Computed values

rhombohedral ordered Mg$_{0.5}$Hg$_{0.5}$Se (R$\bar{3}$m) by PET-MAD-S 1.6 (machine-learned potential) → conventional cell volume (hexagonal axes) 270.5 Å³, number of atoms in the cell 12
trigonal NaIrS$_{2}$ (P$\bar{3}$m1) by rev-vdW-DF2 → volume of the conventional unit cell 72.70 Å³, number of atoms in the cell 4, volume per atom 18.17 Å³
orthorhombic lead dioxide (Pnma) by r2SCAN meta-GGA → unit cell volume (Z = 4) 161.0 Å³
rhombohedral Ti$_{5}$CN$_{3}$ (R$\bar{3}$m) by r2SCAN meta-GGA → unit cell volume (hexagonal axes) 1145 Å³, number of formula units Z 12
hexagonal Y$_{3}$Sc$_{3}$RuTe$_{2}$ (P$\bar{6}$2m) by r2SCAN meta-GGA → volume of the unit cell 221.5 Å³, number of formula units Z 1
orthorhombic tungsten dichloride dioxide (Pmc2$_{1}$) by rev-vdW-DF2 → cell volume V (10 atoms) 237.3 Å³
CuAu-ordered InGaP2 (P-4m2) by PBE+D3(BJ) → unit cell volume (4 atoms) 91.79 Å³
hexagonal LaAg$_{3}$In$_{2}$ (P6$_{3}$/mmc) by PET-OMAD-S (machine-learned potential) → volume of the unit cell 263.6 Å³, number of formula units Z 2, volume per atom 21.97 Å³
cubic Laves phase LaRu$_{2}$ by DFT (PBE) → unit cell volume (24 atoms) 458.4 Å³
hexagonal SrAu$_{5}$ (P6/mmm) by r²SCAN+D3(BJ) → volume of the unit cell 125.8 Å³, number of formula units Z 1
monoclinic CdZnPBr (Cm) by DFT (PBE) → volume of the conventional unit cell (Z = 2) 201.3 Å³, volume per atom 25.16 Å³
monoclinic In$_{3}$AlN$_{4}$ (Pm) by DFT (PBEsol) → cell volume 112.3 Å³, number of formula units Z 1, volume per atom 14.03 Å³
monoclinic Na$_{2}$CdS$_{2}$ (P2$_{1}$/c) by r²SCAN+rVV10 → cell volume V (Z = 4) 466.2 Å³
tetragonal InBSb$_{2}$ (P$\bar{4}$m2) by DFT-LDA → volume of the unit cell 97.65 Å³, number of atoms in the cell 4, volume per atom 24.41 Å³
Sc2Pd3Zn (P-3m1) by r2SCAN meta-GGA → cell volume V 197.8 Å³, number of atoms in the cell 12
hexagonal Li$_{5}$Pt (P$\bar{6}$2m) by HISS+SOC → volume of the conventional unit cell 92.59 Å³, number of formula units Z 1
triclinic C$_{19}$H$_{14}$F$_{3}$OP (P$\bar{1}$) by r²SCAN+rVV10 → volume of the unit cell (76 atoms) 750.9 Å³
monoclinic TcIn$_{15}$Al$_{16}$Sb$_{31}$Te (Cm) by r²SCAN+rVV10 → conventional cell volume (128 atoms) 4059 Å³
Dy2PrFe6Ni3 (R-3m) by DFT (PBE) → cell volume (hexagonal axes, Z = 3) 554.0 Å³
rutile TiO2 (P42/mnm) by GFN1-xTB (tight binding) → conventional cell volume 55.57 Å³, number of atoms in the cell 6
orthorhombic InAlPAs (Pmm2) by BLYP → conventional cell volume 105.7 Å³, number of formula units Z 1
cubic Li$_{2}$IrGa (F$\bar{4}$3m) by DFT (PBEsol) → cell volume (16 atoms) 207.5 Å³, volume per atom 12.97 Å³
Y2Cu2In (C2/m) by PET-OMAD-S (machine-learned potential) → unit cell volume (10 atoms) 205.8 Å³
low quartz (silica) by non-SCC DFTB (tight binding) → conventional cell volume (9 atoms) 110.6 Å³
monoclinic Ag$_{4}$SiGeS$_{6}$ (P2$_{1}$) by HSE06 hybrid DFT → volume of the unit cell (24 atoms) 538.4 Å³, volume per atom 22.43 Å³
cubic magnesium scandium sulfide (Fd$\bar{3}$m) by DFT (PBEsol) → unit cell volume (56 atoms) 1186 Å³
rhombohedral RuCo$_{2}$Ni$_{2}$ (R$\bar{3}$m) by HISS (remark: doubtful) → unit-cell volume (hexagonal axes, Z = 3) 192.1 Å³
tetragonal MnNi$_{3}$ (I4/mmm) by r2SCAN meta-GGA → unit cell volume (Z = 2) 89.68 Å³
tetragonal NaPb$_{3}$ (P4/mmm) by DFT (PBEsol) → conventional cell volume (Z = 1) 113.9 Å³
tetragonal Cu$_{6}$Zn$_{9}$Te$_{2}$ (P$\bar{4}$m2) by r²SCAN+rVV10 → cell volume V 268.8 Å³, number of formula units Z 1
L21 Co$_{2}$FeGa by revTPSS → unit-cell volume (Z = 4) 179.0 Å³
InGaTe2 (Pbca) by r²SCAN+rVV10 → cell volume V 1053 Å³, number of atoms in the cell 32, volume per atom 32.91 Å³